DFT results

We ran DFT (r2SCAN) on hexagonal BeTiN<sub>2</sub> in P6<sub>3</sub>mc, No. 186 and found that its unit-cell volume (8 atoms) is 70.96 Å³.
We ran HISS on tetragonal SrCa<sub>2</sub>LaIr in P4/mmm, No. 123 and found that its conventional cell volume is 188.0 Å³ and its number of atoms in the cell is 5.
When KAg2PS4 in I-42m is calculated with r²SCAN+rVV10, the unit cell volume (Z = 2) is 353.4 Å³ and the volume per atom is 22.09 Å³.
We ran PET-OMAD-S (machine-learned potential) on orthorhombic silver selenide in Cmcm, No. 63 and found that its unit cell volume (Z = 4) is 217.4 Å³ and its volume per atom is 18.12 Å³.
We ran mBEEF on Sc2AsSb in R-3m and found that its unit cell volume (hexagonal axes) is 274.3 Å³, its number of formula units Z is 3 and its volume per atom is 22.86 Å³.
We ran WC on rhombohedral cobalt aluminide in R-3m, No. 166 and found that its volume of the unit cell (hexagonal axes) is 72.08 Å³ and its number of atoms in the cell is 6.
When orthorhombic YGeN<sub>2</sub> in Pmm2, No. 25 is calculated with DFT (r2SCAN), the volume of the conventional unit cell (Z = 2) is 110.3 Å³ and the volume per atom is 13.79 Å³.
When rhombohedral CuTaO<sub>3</sub> in R-3c, No. 167 is calculated with r²SCAN+rVV10, the unit cell volume (hexagonal axes) is 327.6 Å³, the number of formula units Z is 6 and the volume per atom is 10.92 Å³.
We ran SevenNet-l3i5 (machine-learned potential) on tetragonal NbW in I4<sub>1</sub>/amd, No. 141 and found that its volume of the unit cell (Z = 8) is 272.9 Å³.
When hexagonal SrAuP in P6<sub>3</sub>/mmc, No. 194 is calculated with HISS, the unit cell volume is 137.3 Å³ and the number of formula units Z is 2.
We ran DFT (r2SCAN) on monoclinic Pd<sub>6</sub>P in P2<sub>1</sub>/c, No. 14 and found that its conventional cell volume is 420.6 Å³, its number of atoms in the cell is 28 and its volume per atom is 15.02 Å³.
When monoclinic C<sub>6</sub>Br<sub>3</sub>Cl<sub>3</sub> in C2/c, No. 15 is calculated with rev-vdW-DF2, the conventional cell volume is 985.3 Å³ and the number of atoms in the cell is 48.
When orthorhombic Zr<sub>2</sub>NbCo<sub>4</sub>Ge<sub>4</sub> in Imm2, No. 44 is calculated with DFT (PBEsol), the volume of the conventional unit cell (Z = 2) is 312.1 Å³.
When orthorhombic bismuth tantalate in Cmmm, No. 65 is calculated with DFT (r2SCAN), the unit-cell volume (Z = 2) is 170.0 Å³.
When orthorhombic Ti<sub>2</sub>ZnN in Cmcm, No. 63 is calculated with DFT (r2SCAN), the conventional cell volume is 202.4 Å³ and the number of atoms in the cell is 16.
When orthorhombic nickel monosilicide in Pmmn, No. 59 is calculated with AM05, the cell volume V is 44.84 Å³ and the number of formula units Z is 2.
When cubic MnPd<sub>4</sub>Cu<sub>3</sub> in Im-3m, No. 229 is calculated with DFT (r2SCAN), the volume of the unit cell is 217.9 Å³ and the number of formula units Z is 2.
When orthorhombic CdIBr in Pmmn, No. 59 is calculated with r²SCAN+rVV10, the unit-cell volume is 202.7 Å³ and the number of formula units Z is 2.
We ran hybrid DFT (HSE06) on cubic FeIn in Pm-3m, No. 221 and found that its unit-cell volume (2 atoms) is 36.10 Å³ and its volume per atom is 18.05 Å³.
When orthorhombic InB<sub>2</sub>Sb<sub>3</sub> in Imm2, No. 44 is calculated with DFT (r2SCAN), the cell volume is 274.2 Å³, the number of formula units Z is 2 and the volume per atom is 22.85 Å³.
We ran AM05 on CsCl-type CsI in Pm-3m and found that its unit cell volume (Z = 1) is 98.31 Å³.
We ran DFT (r2SCAN) on tetragonal Ga<sub>8</sub>Pb in I4/mmm, No. 139 and found that its unit-cell volume (18 atoms) is 356.4 Å³.
We ran r²SCAN+D3(BJ)-ATM on cubic TiRuAl<sub>2</sub> in Fm-3m, No. 225 and found that its cell volume V is 229.2 Å³ and its number of formula units Z is 4.
We ran DFT (r2SCAN) on tetragonal Nb<sub>2</sub>Ag in P4/nmm, No. 129 and found that its unit-cell volume is 106.8 Å³ and its number of atoms in the cell is 6.